Ba4In2Se2S5 (P4/mbm) / r²SCAN and r²SCAN+rVV10 / static dielectric constant ε_0: 12.7
rhombohedral GaRhF6 (R-3) / r2SCAN meta-GGA / static dielectric constant ε_0: 5.5
monoclinic SrMgB2O5 (P21/c) / r2SCAN meta-GGA / static dielectric constant ε_0: 7.9
Be3N2 (P63/mmc) / r²SCANh / static dielectric constant ε_0: 17.5
triclinic CaZrPbO5 (P-1), +1.2% axial strain in the [100] direction / r2SCAN meta-GGA / static dielectric constant ε_0: 33.8
cubic CsKBr2 (Fm-3m) / DFT-LDA / static dielectric constant ε_0: 8.4
Rb2SeCl4I2 (I4/m) / DFT (PBEsol) / static dielectric constant ε_0: 10.2
GeSbP (Pm) / r²SCAN and r²SCAN+rVV10 / static dielectric constant ε_0: 17.3
Sn(SO4)2·2H2O (P21/c) / r²SCAN and r²SCAN+rVV10 / static dielectric constant ε_0: 6.2
monoclinic MgZnCd2Te4 (Cm), biaxially strained by +3% in the (010) plane / r2SCAN meta-GGA (remark: doubtful) / static dielectric constant ε_0: 10.4
monoclinic SrZrGeO5 (C2/c) / r2SCAN meta-GGA / static dielectric constant ε_0: 18.5
triclinic KLi3GeO4 (P-1) / r2SCAN meta-GGA / static dielectric constant ε_0: 7.8